When K2NaGaAs2 [Ibam] is calculated with r²SCAN and r²SCAN+rVV10, the static dielectric constant is 11.5.
When VW3CN [#44] is calculated with MACE-MPA-0 (machine-learned potential), the lowest optical phonon at the zone centre (negative if imaginary) is 80.14 cm⁻¹.
When C9H6N2O3 [#14] is calculated with r²SCAN+rVV10, the mean Bader charge (C) is 0.12 e, the mean Bader charge (H) is 0.11 e, the mean Bader charge (O) is -0.52 e and the mean Bader charge (N) is -0.11 e.
We ran r²SCAN with spin–orbit coupling on In2CaSr2As4 [#12] (remark: The undoped crystal's own electrons and holes change the coefficient by 10 μV/K or more up to 10¹⁸ per cm³ at 600 K and up to 10¹⁹ at 900 K, and the second set's often at heavier doping and lower temperature too. Those values, of which some even have their sign reversed, hang on the gap, and on giving electrons and holes the same relaxation time. r2SCAN usually makes a gap too narrow. HSE06 gives these bands a gap of 0.73 eV) and found that its undoped conductivity over relaxation time (300 K) is 0.00029 ×10¹⁸ per Ω m s, its undoped conductivity over relaxation time (600 K) is 0.070 ×10¹⁸ per Ω m s and its undoped conductivity over relaxation time (900 K) is 0.57 ×10¹⁸ per Ω m s.
When Y3Si6N11 [#100] is calculated with r²SCAN, the bulk modulus is 153 GPa.
We ran r²SCAN on Mn3CrSc2 [#5] and found that its plasma frequency is 1.27 eV, its rms Fermi velocity is 1.16 ×10⁵ m/s, its resistivity times mean free path is 38.8 ×10⁻¹⁶ Ω m², its lowest plasma frequency is 1.14 eV, its highest plasma frequency is 1.35 eV and its resistivity times mean free path along best axis is 35.2 ×10⁻¹⁶ Ω m².
We ran PET-OMAD-S (machine-learned potential) on Al2BAs3 [#44] and found that its volume is 19.5 Å³/atom.
We ran r²SCAN+rVV10 on ZnRa2P2 [#72] and found that its field gradient Vzz (Ra) is -12.5 ×10²¹ V/m², its field gradient's asymmetry (Ra) is 0.79, its field gradient Vzz (Zn) is -0.25 ×10²¹ V/m², its field gradient's asymmetry (Zn) is 0.74, its quadrupole coupling size (Zn) is 0.723 MHz and its highest NQR line (Zn) is 0.200 MHz.
When cubic BN(110) contacted by Bi3Se4(0001) is calculated with r²SCAN+rVV10 with HSE06 band edges (remark: this method failed a lab check: a barrier's change between two metals on one substrate), the electron barrier is 2.30 eV and the hole barrier is 3.50 eV.
We ran r²SCAN on Zn8Rh3 [#12] and found that its unscreened plasma energy of free electrons is 5.02 eV, its least unscreened plasma energy over polarisations is 3.95 eV, its lowest plasmon is 15.29 eV, its plasmonic quality −ε1/ε2 at 633 nm is 0.24, its sunlight absorbed by an opaque piece is 40 % and its daylight through a 10 nm film is 33 %.
We ran r²SCAN with HSE06 band edges on a vacancy on the B sublattice (V_B) in takedaite (tricalcium diborate) and found that its emission width at 300 K (electron capture at charge -2) is 0.72 eV.
We ran r²SCAN on Al8ScCa3 [#156] and found that its electrons per atom (filled shells, Sc 3d) is 1.8, its band centre from the Fermi level (filled shells, Sc 3d) is -1.35 eV, its electrons per atom (filled shells, Al 3p) is 2.5 and its band centre from the Fermi level (filled shells, Al 3p) is -2.98 eV.
When CsK3AuCl3 [Pm-3m] (+3% biaxial strain in the (111) plane, other dimensions held) is calculated with HSE, the computed smallest direct gap is 4.593 eV.
We ran HSE on BaCuSF [P4/nmm] and found that its computed least direct gap is 2.83 eV, its density is 5.45 g/cm³ and its energy above competing phases is -8 meV/atom. In experiments on BaCuSF (P4/nmm), the band gap is 3.2 eV (298 K, bulk sample, undoped).
When NbSbO5 [P4/n] is calculated with HSE, the computed smallest direct gap is 4.263 eV.
We ran rVV10 on Ni3IrSe8 [#164] and found that its lowest optical phonon at the zone centre (negative if imaginary) is 92.52 cm⁻¹.
When Nb2SrLiO6F [#119] is calculated with r²SCAN, the energy above hull is 41 meV/atom, the cohesive energy is 6.20 eV/atom and the density is 4.41 g/cm³.
We ran PET-MAD-S 1.6 (machine-learned potential) on As-site Ge (Ge_As) in Bi4As2Se3 [#164] (on 1 of 8 sublattice sites) (remark: doubtful: it includes the strain energy of another functional's geometry) and found that its substitution energy is 1.06 eV.
We ran r²SCAN+rVV10 with HSE06 band edges on Te-site N (N_Te) in LaKTe2 [#166] (at the defect's most favorable μ limit) and found that its formation energy with Fermi level in mid gap is 1.15 eV.
When Ce3LaRb4S8 [#166] (temperature: 300 K) is calculated with r²SCAN+rVV10, the lattice thermal conductivity (a) is 4.0 W/(m K), the lattice thermal conductivity (b) is 4.0 W/(m K) and the lattice thermal conductivity (c) is 2.6 W/(m K).
When the Te 3d photoelectron line of In3Te4 [#166] (reference: NiTe2, in space group 164) is calculated with r²SCAN, the binding energy from the Fermi level is 572.22 eV, the binding energy shift is -0.40 eV, the initial state part of the shift is -0.74 eV and the screening part of the shift is 0.34 eV.
We ran r²SCAN on HgCd2MgSe4 [#38] and found that its hole mass (harmonic mean over directions) is 0.225 m_e.
We ran r²SCAN on the Ir3LaGe2 (10-10) surface [#191] (outermost layer half a layer of LaIr, subsurface Ge) and found that its outer atoms move out from slab middle (La) is -0.37 Å and its outer atoms move out from slab middle (Ir) is -0.30 Å.
We ran HSE12 on V3K2RbCl18 [#44] and found that its computed band gap is 2.24 eV.